Calculations on MgPb3Se2Te2 (R3m) with PET-OMat-S (machine-learned potential) yield a volume of 30.4 A^3/atom.
With r2SCAN+rVV10 with HSE06 band edges, we obtain for Sn_Sb in monoclinic AgCaSbTe3 (P21/m) (under the most favorable growth conditions for the defect) a formation energy at the VBM for charge state 0 of 0.56 eV and a formation energy at the VBM for charge state -1 of 0.56 eV.
With r2SCAN meta-GGA, we obtain for tetragonal Ga5ZnY2 (I4mm) a number of 4p electrons per gallium atom in filled states of 2.1 and an occupied Ga 4p band center relative to the Fermi level of -3.17 eV.
Calculations on tetragonal CuFe4Ti5 (P4/mmm) with r2SCAN meta-GGA yield a plasma energy of 3.58 eV, an RMS Fermi velocity of 3.40 ×10⁵ m/s, an interconnect figure of merit ρλ of 14.7 ×10⁻¹⁶ Ω m², a ħω_p,min of 2.95 eV, a plasma frequency along the direction where it is highest of 3.86 eV and a resistivity × MFP along the best axis of 12.4 ×10⁻¹⁶ Ω m².
Calculations on the (211) surface plane of orthorhombic Zn5Ba4As4O3 (Pmna) with r2SCAN meta-GGA (remark: may be polar) yield a surface energy of 0.72 J/m².
Calculations on Mg2NiGa (P63/mmc) with r2SCAN meta-GGA yield an average QTAIM charge of Mg of 1.48 e, an average QTAIM charge of Ni of -2.18 e and an average QTAIM charge of Ga of -0.77 e.
With r2SCAN meta-GGA, we obtain for orthorhombic InHg2RbTe4 (I222) an electron band mass of 0.26 m0.
Calculations on tetragonal AgSmS2 (P43212) with r2SCAN shifted to the HSE06 gap (remark: 4f levels left out) yield a direct absorption onset at α = 1 μm⁻¹ of 3.03 eV, a calculated absorption threshold measured from the band-gap energy of 0.28 eV, a direct absorption onset at α = 10 μm⁻¹ of 3.38 eV, a coefficient of direct absorption for 589 nm light of 0.00 per μm and a limiting efficiency of a 0.5-micrometre-thick solar cell based on the direct absorption spectrum of 4.2 %.
Calculations on monoclinic VPaO5 (C2/c) with r2SCAN+rVV10 yield a modulus of rigidity of 28 GPa and a Young's modulus (Y) of 67 GPa.
With GGA-PBEsol, we obtain for cubic Ti7Ge (Pm-3) a density of 5.248 g/cm³, a nearest-neighbor distance averaged over all atoms of 2.593 Å, a unit-cell edge length a of 5.053 Å and an average distance from the Ti site to its first coordination shell of 2.922 Å.
With r2SCAN meta-GGA, we obtain for orthorhombic Ti2GeSi3 (C2221) a Fermi-level DOS projected onto Ti 3d orbitals (per eV per Ti atom) of 0.75, a Fermi-level DOS projected onto Ge 4s orbitals (per eV per Ge atom) of 0.013, a Fermi-level DOS projected onto Ge 4p orbitals (per eV per Ge atom) of 0.13 and a Fermi-level DOS projected onto Si 3p orbitals (per eV per Si atom) of 0.12.
Calculations on rhombohedral Al3ZnZr2 (R-3m) with r2SCAN meta-GGA yield a B0 of 121 GPa.
With r2SCAN+rVV10, we obtain for C3H5ClN4O4 (P21/c) a minimum H–N interatomic distance of 1.02 Å, a minimum C–H interatomic distance of 1.09 Å, a minimum O–N interatomic distance of 1.21 Å, a minimum C–N interatomic distance of 1.28 Å, a dNN(C–C) of 1.52 Å and a minimum C–Cl interatomic distance of 1.72 Å.
Calculations on monoclinic ZrRbCsO3 (C2/c) with r2SCAN meta-GGA yield a minimum Zr–O interatomic distance of 1.93 Å, a minimum Rb–O interatomic distance of 2.77 Å and a minimum Cs–O interatomic distance of 3.06 Å.
Calculations on monoclinic KNpO11N3 (C2/c) with r2SCAN and HSE06 yield a ν of the strongest IR band of 1537 cm⁻¹, an intensity of the strongest IR band of 1552 km/mol, a ΣI_IR of 6630 km/mol and a maximum polar LO phonon wavenumber of 1588 cm⁻¹.
With r2SCAN meta-GGA, we obtain for hexagonal EuRa6Cl2F12 (P-6) a site-resolved magnetic moment (Eu) of 6.73 μB.
Calculations on CdSiS (P3m1) with rev-vdW-DF2 yield a density of 4.312 g/cm³, a nearest-neighbor distance averaged over all atoms of 2.598 Å, a unit-cell edge length a of 3.230 Å, a c lattice constant of 7.355 Å and a mean distance between the cadmium site and the 12 closest atoms of 3.386 Å.
With HSE06 hybrid DFT, we obtain for trigonal Si3C (P-3m1) (+3% uniaxial deformation along [11-20], cell otherwise fixed) a density of states within about 0.2 eV of the Fermi energy of 0.100 states/eV per atom, a ΔE vs. the undeformed cell of 7.836 meV/atom and a tension-positive uniaxial stress of 5.838 GPa.
Calculations on monoclinic Al2GaBiO6 (C2/c) with r2SCAN meta-GGA (remark: has imaginary modes; without LO-TO splitting) yield an ω_max(Γ) of 802 cm⁻¹.
Calculations on cubic InCu4Dy (F-43m) with HSE06 hybrid DFT yield an intrinsic electron or hole concentration at 300 K of 6.3e+19 cm^-3, an intrinsic electron or hole concentration at 600 K of 8.9e+19 cm^-3 and an intrinsic electron or hole concentration at 900 K of 1.3e+20 cm^-3.
Calculations on tetragonal Ni2Y2Sb (P4/mbm) with r2SCAN meta-GGA yield a number of 5p electrons per antimony atom in filled states of 3.8 and an occupied Sb 5p band center relative to the Fermi level of -3.42 eV.
With r2SCAN+rVV10, we obtain for monoclinic Tl5I2Cl3 (C2/m) a ΔEf of -0.98 eV per atom.
With r2SCAN + spin-orbit coupling, we obtain for holes in Sr2ZnHfS5 (Cmc21) a max. power factor/τ (T = 300 K) of 7.4 ×10¹⁰ W/(m K² s) and a max. power factor/τ (T = 900 K) of 22 ×10¹⁰ W/(m K² s).
With r2SCAN meta-GGA, we obtain for KCeB12 (Fm-3m) a net magnetic moment μ of 0.07 μ_B/atom.
Calculations on trigonal Ge2SSeTe2 (P3m1) (constrained to the Hf2SSeTe2 lattice) with DFT-LDA yield a density of states within about 0.2 eV of the Fermi energy of 0.618 states/eV per atom.
Calculations on the (100) surface plane of tetragonal NbNaK2O4 (I-4) (d_slab = 8.6 Å) with GGA-PBEsol yield a surface ionization potential of 4.52 eV.
With r2SCAN meta-GGA, we obtain for orthorhombic PtPd2Nb (Pmmn) a plasma energy of 3.59 eV, an RMS Fermi velocity of 3.74 ×10⁵ m/s, an interconnect figure of merit ρλ of 16.1 ×10⁻¹⁶ Ω m², a ħω_p,min of 3.08 eV, a plasma frequency along the direction where it is highest of 4.18 eV and a resistivity × MFP along the best axis of 11.7 ×10⁻¹⁶ Ω m².
With HSE12s, we obtain for Mo8Cr (I4/mmm) (-1% biaxial strain in the (001) plane) a calculated Eg of 0.00 eV.
With r2SCAN+rVV10, we obtain for rhombohedral Ag18Ba3K2 (R-3m) a ΔEf of -0.08 eV per atom.
Calculations on triclinic Mo13V2 (P-1) with r2SCAN meta-GGA yield a net magnetic moment μ of 0.00 μ_B/atom.
Calculations on Tm_Zn in orthorhombic GaZn2O2N (Cmc21) with HSE06 hybrid DFT (remark: 4f levels left out) yield a (+1/0) thermodynamic transition level above the valence band edge of 2.61 eV and a (+1/0) thermodynamic transition level below the conduction band edge of 0.03 eV.
With SevenNet-0 (machine-learned potential), we obtain for orthorhombic VTiO4 (Pmc21) a volume of 16.9 A^3/atom.